Computed values

crystal & symmetry & method & cell volume V (Z = 4) [Å³] \\
\hline
GaSBr & C2/m & rVV10 & 315.1 \\